First-principles data

At the DFT (r2SCAN) level, Li4FeSb2 (No. 28) shows a unit cell volume (14 atoms) of 266.3 Å³. According to DFT (r2SCAN), BaYZn3GaO7 (No. 186) has a volume of the unit cell of 358.3 Å³, a number of atoms in the cell of 26 and a volume per atom of 13.78 Å³. At the SevenNet-l3i5 (machine-learned potential) level, RhCo4Al7 (No. 47) shows a unit cell volume of 179.5 Å³ and a number of formula units Z of 1. At the DFT (PBEsol) level, GaAl2BAs4 (No. 25) shows a unit cell volume of 162.9 Å³, a number of atoms in the cell of 8 and a volume per atom of 20.36 Å³. At the DFT (r2SCAN) level, CdHg3S4 (No. 215) shows a unit cell volume of 208.5 Å³, a number of formula units Z of 1 and a volume per atom of 26.07 Å³. According to DFT (PBEsol), Fe3AlSi2 (No. 123) has a volume of the conventional unit cell of 63.30 Å³ and a number of formula units Z of 1. According to DFT (r2SCAN), Sc9MgHf2 (No. 123) has a unit cell volume (12 atoms) of 289.8 Å³ and a volume per atom of 24.15 Å³. At the r²SCAN+rVV10 level, GeI3F (No. 160) shows a cell volume (hexagonal axes, Z = 3) of 566.9 Å³. According to DFT (PBEsol), Mg2HfSbO6 (No. 146) has a volume of the unit cell (hexagonal axes) of 345.9 Å³ and a number of atoms in the cell of 30. At the HSE06+D3 level, HgAl2Te4 (No. 82) shows a conventional cell volume (14 atoms) of 427.3 Å³. At the DFT (r2SCAN) level, Cs3Na9(BO3)4 (P1) shows a cell volume (28 atoms) of 394.5 Å³. At the r²SCAN+U level, Sr3CuSb2O9 (No. 12) shows a unit cell volume (30 atoms) of 384.0 Å³. At the EAM (force field) level, Fe2PtPd3Ni2 (No. 38) shows a unit cell volume of 209.3 Å³, a number of formula units Z of 2 and a volume per atom of 13.08 Å³. According to DFT (r2SCAN), AlB (No. 160) has a unit cell volume (hexagonal axes) of 133.2 Å³, a number of formula units Z of 6 and a volume per atom of 11.10 Å³. At the DFT (r2SCAN) level, AcGeF7 (No. 11) shows a volume of the unit cell (18 atoms) of 273.8 Å³. According to PBE+D3(BJ), WSSe (No. 160) has a unit cell volume (hexagonal axes, 9 atoms) of 166.8 Å³ and a volume per atom of 18.53 Å³. At the DFT (r2SCAN) level, ThZr3Pt4 (No. 26) shows a unit cell volume of 328.0 Å³ and a number of formula units Z of 2. At the DFT (r2SCAN) level, Ti2NbAu (No. 123) shows a conventional cell volume (Z = 1) of 66.92 Å³. According to DFT (r2SCAN), Sc3Pd4Al (No. 139) has a volume of the unit cell of 271.0 Å³ and a number of atoms in the cell of 16. At the PET-OMat-S (machine-learned potential) level, PtMn2 (Immm) (remark: not the ground state) shows a unit cell volume (Z = 2) of 86.15 Å³. According to DFT (r2SCAN), Nb4CN (No. 11) has a conventional cell volume of 166.8 Å³ and a number of atoms in the cell of 12. At the HISS+SOC level, Ba2Ni3PdP8 (No. 115) shows a cell volume V of 248.3 Å³ and a number of atoms in the cell of 14. At the DFT (r2SCAN) level, Hf4Ni4Al2SbAs (No. 82) shows a conventional cell volume of 414.8 Å³, a number of formula units Z of 2 and a volume per atom of 17.28 Å³. According to SevenNet-0 (machine-learned potential), ScGa2PO7 (No. 8) has a volume of the unit cell of 268.1 Å³ and a number of atoms in the cell of 22. According to DFT (r2SCAN), lisiguangite (CuPtBiS3) has a unit cell volume of 485.4 Å³ and a number of atoms in the cell of 24. At the HSEsol level, HfNb4 (No. 12) shows a volume of the conventional unit cell (10 atoms) of 182.7 Å³ and a volume per atom of 18.27 Å³. At the GFN1-xTB (tight binding) level, Ti4CN3 (No. 166) shows a unit-cell volume (hexagonal axes) of 225.0 Å³ and a number of atoms in the cell of 24. According to DFT (r2SCAN), ScGaBr6 (No. 225) has a unit cell volume (Z = 4) of 1110 Å³ and a volume per atom of 34.69 Å³. According to DFT (PBE), K2LiAlF6 (No. 166) has a volume of the conventional unit cell (hexagonal axes, 60 atoms) of 792.6 Å³ and a volume per atom of 13.21 Å³. At the r²SCAN+U level, Mg9Mn6V5O20 (No. 119) shows a volume of the conventional unit cell (Z = 2) of 803.2 Å³. According to DFT (r2SCAN), PbAl2O4 (No. 40) has a unit-cell volume (Z = 4) of 398.4 Å³. At the DFT (PBEsol) level, Li3NpSe4 (No. 69) shows a unit-cell volume of 1315 Å³, a number of atoms in the cell of 64 and a volume per atom of 20.54 Å³.